DFT results

| compound | space group | method | result |
|---|---|---|---|
| Al2C2Ca | No. 164 | LDA | unit cell volume (Z = 1) 62.66 Å³; volume per atom 12.53 Å³ |
| Cu3Mg | No. 59 | PET-MAD-S 1.6 (machine-learned potential) | unit cell volume 104.3 Å³; number of atoms in the cell 8 |
| Ti2NbAl3 | Cmmm | PBEsol | unit cell volume (Z = 2) 191.2 Å³ |
| NpO6RbSr2 | No. 14 | r2SCAN | unit cell volume 351.4 Å³; number of formula units Z 2 |
| Br6Cd2Mg | No. 164 | WC | unit cell volume (Z = 1) 247.6 Å³; volume per atom 27.51 Å³ |
| AgRuW2 | No. 123 | PET-MAD-S 1.6 (machine-learned potential) | unit cell volume (Z = 1) 60.72 Å³; volume per atom 15.18 Å³ |
| ScTaO4 | P-4m2 | SevenNet-0 (machine-learned potential) | unit cell volume (6 atoms) 64.06 Å³ |
| double perovskite CoLa2O6Ti | - | r2SCAN+U | unit cell volume 247.4 Å³; number of atoms in the cell 20; volume per atom 12.37 Å³ |